Calculated properties

non-crystalline O-Zr (33.3 at.% Zr, balance O), Fe interstitial (Fe_i), averaged over sites / HSE06 (remark: this method missed its lab check; a learned potential made the glass) / vertical (Franck–Condon) +4 → +3 transition level above the VBM 1.93 eV / vertical charge transition level below the CBM, charge +4 to +3 3.27 eV / vertical (Franck–Condon) +3 → +2 transition level above the VBM 3.18 eV / vertical charge transition level below the CBM, charge +3 to +2 2.03 eV / vertical (Franck–Condon) +2 → +3 transition level above the VBM 0.71 eV / vertical charge transition level below the CBM, charge +2 to +3 4.50 eV
non-crystalline O-La-Hf (18.2 at.% La and 18.2 at.% Hf, balance O), S on the O site (S_O), averaged over sites / HSE06 (remark: this method missed its lab check; a learned potential made the glass; only 2 of 6 sites gave a value) / vertical (Franck–Condon) +2 → +1 transition level above the VBM 4.78 eV / vertical charge transition level below the CBM, charge +2 to +1 0.63 eV
non-crystalline O-Al (40 at.% Al, balance O), Au on the Al site (Au_Al), averaged over sites / HSE06 (remark: this method missed its lab check; a learned potential made the glass; only 3 of 6 sites gave a value) / vertical (Franck–Condon) +1 → 0 transition level above the VBM 2.33 eV / vertical charge transition level below the CBM, charge +1 to 0 3.14 eV
non-crystalline O-Sr-Ti (20 at.% Sr and 20 at.% Ti, balance O), interstitial O (O_i), averaged over sites / HSE06 (remark: this method missed its lab check; a learned potential made the glass; only 2 of 6 sites gave a value) / vertical (Franck–Condon) -1 → 0 transition level above the VBM 0.04 eV / vertical charge transition level below the CBM, charge -1 to 0 4.86 eV
non-crystalline O-In-Ga-Zn (14.3 at.% In, 14.3 at.% Ga and 14.3 at.% Zn, balance O), electrons trapped by the film itself, averaged over sites / HSE06 (remark: this method missed its lab check; a learned potential made the glass; only 1 of 6 sites gave a value) / vertical (Franck–Condon) -1 → 0 transition level above the VBM 2.34 eV / vertical charge transition level below the CBM, charge -1 to 0 0.43 eV / vertical (Franck–Condon) -1 → -2 transition level above the VBM 3.61 eV / vertical charge transition level below the CBM, charge -1 to -2 -0.84 eV / vertical (Franck–Condon) -2 → -1 transition level above the VBM 2.22 eV / vertical charge transition level below the CBM, charge -2 to -1 0.55 eV
non-crystalline O-Zr-Si (16.7 at.% Zr and 16.7 at.% Si, balance O), Bi on the Zr site (Bi_Zr), averaged over sites / HSE06 (remark: this method missed its lab check; a learned potential made the glass) / vertical (Franck–Condon) -1 → 0 transition level above the VBM 0.19 eV / vertical charge transition level below the CBM, charge -1 to 0 5.39 eV / vertical (Franck–Condon) -2 → -1 transition level above the VBM 3.25 eV / vertical charge transition level below the CBM, charge -2 to -1 2.31 eV
non-crystalline O-Si-N (36.4 at.% Si and 18.2 at.% N, balance O), Os on the Si site (Os_Si), averaged over sites / HSE06 (remark: this method missed its lab check in oxides; a learned potential made the glass; HSE06 spreads holes too much in silica; often inside a band) / vertical (Franck–Condon) +1 → +2 transition level above the VBM -1.06 eV / vertical charge transition level below the CBM, charge +1 to +2 6.65 eV / vertical (Franck–Condon) -1 → -2 transition level above the VBM 5.83 eV / vertical charge transition level below the CBM, charge -1 to -2 -0.37 eV
non-crystalline O-Ge (33.3 at.% Ge, balance O), Y on the Ge site (Y_Ge), averaged over sites / HSE06 (remark: this method missed its lab check; a learned potential made the glass) / vertical (Franck–Condon) 0 → -1 transition level above the VBM 4.12 eV / vertical charge transition level below the CBM, charge 0 to -1 1.10 eV / vertical (Franck–Condon) -1 → 0 transition level above the VBM 0.73 eV / vertical charge transition level below the CBM, charge -1 to 0 4.52 eV
non-crystalline O-La-Al (20 at.% La and 20 at.% Al, balance O), Ta on the La site (Ta_La), averaged over sites / HSE06 (remark: this method missed its lab check; a learned potential made the glass) / vertical (Franck–Condon) +1 → +2 transition level above the VBM 2.43 eV / vertical charge transition level below the CBM, charge +1 to +2 2.84 eV / vertical (Franck–Condon) 0 → +1 transition level above the VBM 2.92 eV / vertical charge transition level below the CBM, charge 0 to +1 2.34 eV / vertical (Franck–Condon) -1 → 0 transition level above the VBM 3.54 eV / vertical charge transition level below the CBM, charge -1 to 0 1.74 eV
non-crystalline O-In (40 at.% In, balance O), holes trapped by the film itself, averaged over sites / HSE06 (remark: this method missed its lab check; a learned potential made the glass; often inside a band) / vertical (Franck–Condon) +1 → 0 transition level above the VBM 2.17 eV / vertical charge transition level below the CBM, charge +1 to 0 -0.05 eV
non-crystalline O-Ta (28.6 at.% Ta, balance O), Si on the O site (Si_O), averaged over sites / HSE06 (remark: this method missed its lab check; a learned potential made the glass; only 1 of 6 sites gave a value) / vertical (Franck–Condon) -1 → -2 transition level above the VBM 4.93 eV / vertical charge transition level below the CBM, charge -1 to -2 -0.09 eV
non-crystalline O-Ti (33.3 at.% Ti, balance O), Ag on the Ti site (Ag_Ti), averaged over sites / HSE06 (remark: this method missed its lab check; a learned potential made the glass) / vertical (Franck–Condon) 0 → -1 transition level above the VBM 2.92 eV / vertical charge transition level below the CBM, charge 0 to -1 1.32 eV / vertical (Franck–Condon) -1 → 0 transition level above the VBM 0.24 eV / vertical charge transition level below the CBM, charge -1 to 0 4.01 eV / vertical (Franck–Condon) -1 → -2 transition level above the VBM 3.10 eV / vertical charge transition level below the CBM, charge -1 to -2 1.13 eV
non-crystalline O-Hf (33.3 at.% Hf, balance O), Mg interstitial (Mg_i), averaged over sites / HSE06 (remark: this method missed its lab check; a learned potential made the glass; only 1 of 6 sites gave a value) / vertical (Franck–Condon) 0 → +1 transition level above the VBM 3.06 eV / vertical charge transition level below the CBM, charge 0 to +1 2.55 eV
non-crystalline O-Te (33.3 at.% Te, balance O), S on the O site (S_O), averaged over sites / HSE06 (remark: this method missed its lab check; a learned potential made the glass; often inside a band) / vertical (Franck–Condon) 0 → +1 transition level above the VBM 0.00 eV / vertical charge transition level below the CBM, charge 0 to +1 3.93 eV
non-crystalline Si-N-O (40 at.% N and 20 at.% O, balance Si), Co on the Si site (Co_Si), averaged over sites / HSE06 (remark: this method missed its lab check in oxides; a learned potential made the glass) / vertical (Franck–Condon) -1 → -2 transition level above the VBM 3.19 eV / vertical charge transition level below the CBM, charge -1 to -2 1.50 eV
non-crystalline O-Hf-Si (16.7 at.% Hf and 16.7 at.% Si, balance O), Sr on the Hf site (Sr_Hf), averaged over sites / HSE06 (remark: this method missed its lab check; a learned potential made the glass; only 2 of 6 sites gave a value) / vertical (Franck–Condon) -2 → -1 transition level above the VBM 0.61 eV / vertical charge transition level below the CBM, charge -2 to -1 5.36 eV
non-crystalline SiN (atomic ratio Si:N = 42.9:57.1), Ag interstitial (Ag_i), averaged over sites / HSE06 (remark: this method missed its lab check in oxides; a learned potential made the glass) / vertical (Franck–Condon) 0 → +1 transition level above the VBM 1.27 eV / vertical charge transition level below the CBM, charge 0 to +1 2.95 eV / vertical (Franck–Condon) 0 → -1 transition level above the VBM 3.41 eV / vertical charge transition level below the CBM, charge 0 to -1 0.89 eV
non-crystalline O-Nb (28.6 at.% Nb, balance O), Ru on the Nb site (Ru_Nb), averaged over sites / HSE06 (remark: this method missed its lab check; a learned potential made the glass; only 3 of 6 sites gave a value) / vertical (Franck–Condon) -2 → -3 transition level above the VBM 4.39 eV / vertical charge transition level below the CBM, charge -2 to -3 -0.06 eV
non-crystalline O-La-Si (18.2 at.% La and 18.2 at.% Si, balance O), vanadium on the La site, averaged over sites / HSE06 (remark: this method missed its lab check; a learned potential made the glass) / vertical (Franck–Condon) +2 → +1 transition level above the VBM 2.97 eV / vertical charge transition level below the CBM, charge +2 to +1 2.86 eV / vertical (Franck–Condon) +1 → +2 transition level above the VBM 0.15 eV / vertical charge transition level below the CBM, charge +1 to +2 5.75 eV / vertical (Franck–Condon) +1 → 0 transition level above the VBM 4.27 eV / vertical charge transition level below the CBM, charge +1 to 0 1.56 eV
amorphous HfAl2O5, Si on O's site, mean over sites / HSE06 (remark: this method missed its lab check; a learned potential made the glass; often inside a band) / vertical (Franck–Condon) -1 → -2 transition level above the VBM 5.51 eV / vertical charge transition level below the CBM, charge -1 to -2 0.22 eV
non-crystalline O-W (25 at.% W, balance O), Mo on the W site (Mo_W), averaged over sites / HSE06 (remark: this method missed its lab check; a learned potential made the glass) / vertical (Franck–Condon) +1 → 0 transition level above the VBM 2.72 eV / vertical charge transition level below the CBM, charge +1 to 0 1.05 eV / vertical (Franck–Condon) -1 → 0 transition level above the VBM 1.99 eV / vertical charge transition level below the CBM, charge -1 to 0 1.80 eV
non-crystalline O-Al-Mg (28.6 at.% Al and 14.3 at.% Mg, balance O), Si on the Al site (Si_Al), averaged over sites / HSE06 (remark: this method missed its lab check; a learned potential made the glass) / vertical (Franck–Condon) -1 → 0 transition level above the VBM 1.63 eV / vertical charge transition level below the CBM, charge -1 to 0 3.54 eV
non-crystalline Al-N (50 at.% N, balance Al), Cu interstitial (Cu_i), averaged over sites / HSE06 (remark: this method missed its lab check in oxides; a learned potential made the glass) / vertical (Franck–Condon) +2 → +1 transition level above the VBM 1.36 eV / vertical charge transition level below the CBM, charge +2 to +1 2.18 eV / vertical (Franck–Condon) 0 → +1 transition level above the VBM 1.66 eV / vertical charge transition level below the CBM, charge 0 to +1 1.91 eV / vertical (Franck–Condon) -1 → 0 transition level above the VBM 1.51 eV / vertical charge transition level below the CBM, charge -1 to 0 2.02 eV